First-principles data

r²SCAN+rVV10 predicts that Br2CsGeI4RbSn (space group P21) has a D_calc of 4.38 g/cc, a formation energy ΔE_cp relative to the most competing phases of 20 meV per atom and a cohesive energy (E_coh) of 2.86 eV/atom.
r²SCAN+rVV10 predicts that the FeNi3(110)/RbMnF3(110) interface has a shortest interfacial contact distance of 1.92 Å and an interfacial dipole energy of -0.871 eV.
r2SCAN predicts that Cu4MnSc (space group F-43m) has a C_abs/V of a small sphere in water (400–700 nm) of 19 μm²/μm³ and a C_abs/V of a small sphere in water (700–1350 nm) of 6.9 μm²/μm³.
r²SCAN+rVV10 predicts that amorphous Hf74Si19Al7 oxynitride with 48% N (remark: a learned potential made the glass) has a specific heat capacity in the harmonic approximation at 100 K of 0.115 J/(g K), a specific heat capacity in the harmonic approximation at 150 K of 0.171 J/(g K), a specific heat capacity in the harmonic approximation at 200 K of 0.217 J/(g K), a specific heat capacity in the harmonic approximation at 250 K of 0.253 J/(g K), a specific heat capacity in the harmonic approximation at 300 K of 0.281 J/(g K) and a specific heat capacity in the harmonic approximation at 400 K of 0.319 J/(g K).
r2SCAN predicts that CaNiY (space group Cmcm) has a ρλ along the worst axis of 25.7 ×10⁻¹⁶ Ω m².
r²SCAN+rVV10 with HSE06 band edges predicts that N vacancy in Fr4ReN3 (space group C2/c) (site 4e at 0 0.85 0.25, in equilibrium with the phases into which the crystal would decompose) (remark: The perfect crystal gains by a distortion that a defect or a carrier set off in another calculation, so it is probably unstable at 0 K, and these numbers are for the undistorted form) has a ΔE_f(q = +3) with the Fermi energy at the VBM of 0.95 eV, a ΔE_f(q = +2) with the Fermi energy at the VBM of 0.40 eV, a ΔE_f(q = +1) with the Fermi energy at the VBM of 0.55 eV, a ΔE_f(q = 0) with the Fermi energy at the VBM of 2.12 eV and a ΔE_f(q = -1) with the Fermi energy at the VBM of 4.49 eV.
r2SCAN predicts that Ga8RhSc2 (space group P4/mmm) has an imaginary part of the dielectric constant due to interband transitions at 0.5 eV of 47, an imaginary part of the dielectric constant due to interband transitions at 0.75 eV of 36, an imaginary part of the dielectric constant due to interband transitions at 1 eV of 35, an imaginary part of the dielectric constant due to interband transitions at 1.25 eV of 38, an imaginary part of the dielectric constant due to interband transitions at 1.5 eV of 32 and an imaginary part of the dielectric constant due to interband transitions at 2 eV of 32.
r²SCAN+rVV10 gives ReS4Tc (space group P-1) a formation energy per atom of -0.71 eV/atom.
PET-OMat-S (machine-learned potential) predicts that GaSiTa4V6 (space group P-3m1) has a formation energy per atom of -0.26 eV/atom.
r²SCAN+rVV10 predicts that C10H8N8 (space group P-1) has a m* of holes at 19° from the normal to (001) of 1.9 mₑ, a hole effective mass along a direction 19° from [1−10] of 3.6 mₑ and a hole effective mass along a direction 13° from [110] of 13 mₑ.
r2SCAN predicts that L21 Cu2GaSc has a formation energy per atom of -0.41 eV/atom.
r²SCAN+rVV10 gives Mg2PoSe (space group I-42d) an E_hull of 30 meV per atom, a cohesive energy (E_coh) of 3.27 eV/atom, a D_calc of 4.54 g/cc and a formation enthalpy with spin-orbit coupling of -1.016 eV/atom.
r2SCAN predicts that CuPd5Pt2 (space group Immm) has an imaginary part of the dielectric constant due to interband transitions at 0.5 eV of 115, an imaginary part of the dielectric constant due to interband transitions at 0.75 eV of 61, an imaginary part of the dielectric constant due to interband transitions at 1 eV of 42, an imaginary part of the dielectric constant due to interband transitions at 1.25 eV of 33, an imaginary part of the dielectric constant due to interband transitions at 1.5 eV of 24 and an imaginary part of the dielectric constant due to interband transitions at 2 eV of 17.
r2SCAN gives Sc4W2Ga3C3 (space group C2/c) a density of states at the Fermi level of 0.36 per eV per atom.
r2SCAN gives CdO2Sr (space group I41/amd) a D_calc of 6.41 g/cc, a formation energy ΔE_cp relative to the most competing phases of 12 meV per atom and a cohesive energy (E_coh) of 4.24 eV/atom.
r²SCAN+U+rVV10 gives INaNiO6 (space group P312) a mean atomic volume of 11.9 Å3/atom.